AlCl3 (C2/m)
functional: r2SCAN+rVV10
total spin moment: 0.00 μB per formula unit

LaNiO3 (P4/mbm, #127)
functional: r2SCAN+rVV10
total spin moment: 1.0 μB per formula unit

MnB (I41/amd, #141)
functional: SCAN+rVV10
total spin moment: 2.09 μB per formula unit

TcCoAl4 (P4/mmm, #123)
functional: r²SCAN
total spin moment: 0.97 μB per formula unit

YGe3N3 (C2221, #20)
functional: r²SCAN
total spin moment: 0.00 μB per formula unit

Bi2CdS4 (C2/m, #12)
functional: r²SCAN
total spin moment: 0.00 μB per formula unit

MgRh6As4 (P-6m2, #187)
functional: GGA-PBE
total spin moment: 0.00 μB per formula unit

Ga2VO4 (Imma, #74)
functional: r2SCAN+U+rVV10
total spin moment: 0.00 μB per formula unit

PdCu7 (Fm-3m, #225)
functional: r²SCAN
total spin moment: 0.00 μB per formula unit

NbMnSb (F-43m, #216)
functional: r²SCAN
total spin moment: 1.00 μB per formula unit

Pd5InAs (P4/mmm, #123)
functional: r²SCAN
total spin moment: 0.00 μB per formula unit

NbTe5 (Cmcm)
functional: rev-vdW-DF2
total spin moment: 0.00 μB per formula unit

MgZnMoO4 (Imma, #74)
functional: r2SCAN+U
total spin moment: 0.00 μB per formula unit

TlTe (P63/mmc, #194)
functional: r2SCAN+rVV10
total spin moment: 0.00 μB per formula unit

AgSn2Te3 (P-3m1)
functional: r²SCAN
total spin moment: 0.00 μB per formula unit

ScSeBr (Pmmn, #59)
functional: r2SCAN+D4
total spin moment: 0.00 μB per formula unit

Ba2NiThO6 (R-3m, #166)
functional: r²SCAN
total spin moment: 0.00 μB per formula unit

Rh32Be15Si17 (Im-3m, #229)
functional: r²SCAN
total spin moment: 0.00 μB per formula unit

Ag2CuRu (I-4m2, #119)
functional: MS-PBEl
remark: another spin order may be lower
total spin moment: 1.81 μB per formula unit

VMoCoAgZnSi (P-1)
functional: r²SCAN
total spin moment: 0.00 μB per formula unit

SrThN2 (R-3m)
functional: r²SCAN
total spin moment: 0.00 μB per formula unit

EuVO4 (I41/amd)
functional: r²SCAN
remark: the magnetic order is undecided
total spin moment: 6.0 μB per formula unit

Cu16FeGa15Se24S8 (P1, #1)
functional: r²SCAN
total spin moment: 0.00 μB per formula unit

CuZnF4 (P21/c, #14)
functional: r²SCAN
total spin moment: 0.00 μB per formula unit

Na4Ba2Pb2Te3 (R-3m, #166)
functional: optB86b-vdW
total spin moment: 0.00 μB per formula unit

Zr3VSe8 (C2/m, #12)
functional: r2SCAN+rVV10
total spin moment: 0.00 μB per formula unit

Zr4CrC2N3 (I4/mmm, #139)
functional: SCAN
remark: another spin order may be lower
total spin moment: 2.70 μB per formula unit

MnWN2 (P63/mmc, #194)
functional: HSE03
remark: other calculations of this phase find no net moment
total spin moment: 4.91 μB per formula unit

Ti4Nb2CdB10S2 (P-6m2, #187)
functional: r²SCAN
total spin moment: 0.00 μB per formula unit

Al2CTe (I-42d, #122)
functional: HSE06+D3
total spin moment: 0.00 μB per formula unit

Ag2HgGeO4 (Fmm2, #42)
functional: r²SCAN
total spin moment: 0.00 μB per formula unit

Ba2AcCuSe4 (Cmc21)
functional: r2SCAN+rVV10
total spin moment: 0.00 μB per formula unit